Calculated properties

At the r2SCAN level, Ca₂Ir₅SnSi₂ in P4/mbm, No. 127 shows a nearest-neighbour bond length d(Ir–Si) of 2.40 angstrom, a nearest-neighbour bond length d(Ca–Si) of 2.79 angstrom and a nearest-neighbour bond length d(Ir–Sn) of 2.82 angstrom.
At the r2SCAN level, SrZn₂InGa in Imm2, No. 44 shows a nearest-neighbour bond length d(Zn–Ga) of 2.50 angstrom, a nearest-neighbour bond length d(Zn–In) of 2.69 angstrom, a NN Zn–Zn separation of 2.70 angstrom and a nearest-neighbour bond length d(Sr–Ga) of 3.35 angstrom.
According to r²SCAN+U, NiTi(PO₄)₂ in R3, No. 146 has a nearest-neighbour bond length d(P–O) of 1.48 angstrom, a nearest-neighbour bond length d(Ti–O) of 1.86 angstrom and a nearest-neighbour bond length d(Ni–O) of 1.97 angstrom.
At the r²SCAN+rVV10 level, Li2TlGaSe4 in I-4 shows a nearest-neighbour bond length d(Ga–Se) of 2.41 angstrom, a nearest-neighbour bond length d(Li–Se) of 2.51 angstrom and a nearest-neighbour bond length d(Tl–Se) of 2.66 angstrom.
According to r2SCAN, V2MnCo9 in P4/mmm has a nearest-neighbour bond length d(V–Co) of 2.48 angstrom, a NN Co–Co separation of 2.49 angstrom and a nearest-neighbour bond length d(Mn–Co) of 2.50 angstrom.
At the r2SCAN level, WNiIr₂ in I4/mmm, No. 139 shows a nearest-neighbour bond length d(Ni–Ir) of 2.67 angstrom and a nearest-neighbour bond length d(W–Ir) of 2.67 angstrom.
At the r²SCAN+rVV10 level, K₃Bi₂NpS₆ in C2/m, No. 12 shows a nearest-neighbour bond length d(Np–S) of 2.83 angstrom, a nearest-neighbour bond length d(Bi–S) of 2.85 angstrom and a nearest-neighbour bond length d(K–S) of 3.17 angstrom.
At the r2SCAN level, Li2TiS3 in C2/m shows a nearest-neighbour bond length d(Ti–S) of 2.43 angstrom and a nearest-neighbour bond length d(Li–S) of 2.51 angstrom.
According to r²SCAN+U, Ni2InGeO6 in P1 has a nearest-neighbour bond length d(Ge–O) of 1.84 angstrom, a nearest-neighbour bond length d(Ni–O) of 1.89 angstrom and a nearest-neighbour bond length d(In–O) of 2.07 angstrom.
At the r2SCAN level, Co₃RhSb₄ in P2/m, No. 10 shows a nearest-neighbour bond length d(Co–Sb) of 2.55 angstrom and a nearest-neighbour bond length d(Co–Rh) of 2.64 angstrom.
According to r2SCAN, Sc₃Cu₂Au in P4/mmm, No. 123 has a nearest-neighbour bond length d(Sc–Cu) of 2.82 angstrom and a nearest-neighbour bond length d(Sc–Au) of 2.91 angstrom.
According to r2SCAN, BaCu₂S₂ in I4₁/amd, No. 141 has a nearest-neighbour bond length d(Cu–S) of 2.14 angstrom and a nearest-neighbour bond length d(Ba–S) of 3.16 angstrom.
According to r2SCAN, Sr₆PdPt₂ in P3̄1m, No. 162 has a nearest-neighbour bond length d(Sr–Pt) of 3.01 angstrom and a nearest-neighbour bond length d(Sr–Pd) of 3.10 angstrom.
According to r²SCAN+rVV10, AuSnS₂ in R3̄m, No. 166 has a nearest-neighbour bond length d(Au–S) of 2.26 angstrom and a nearest-neighbour bond length d(Sn–S) of 2.71 angstrom.
At the r²SCAN+rVV10 level, CsPbAlSe₃ in Cmcm, No. 63 shows a nearest-neighbour bond length d(Al–Se) of 2.35 angstrom, a nearest-neighbour bond length d(Pb–Se) of 3.03 angstrom and a nearest-neighbour bond length d(Cs–Se) of 3.66 angstrom.
At the r2SCAN level, Sr₂PdAg₃Zn₄ in P4̄m2, No. 115 shows a nearest-neighbour bond length d(Ag–Zn) of 2.58 angstrom, a nearest-neighbour bond length d(Pd–Zn) of 2.58 angstrom and a nearest-neighbour bond length d(Sr–Pd) of 3.37 angstrom.